Calculated properties

We ran SCAN+rVV10 on orthorhombic RhPt$_{3}$ (space group Pmmm) and found that its cell volume is 57.60 Å³ and its number of formula units Z is 1.

When h-ZrRuP is calculated with rev-vdW-DF2, the cell volume (9 atoms) is 138.5 Å³.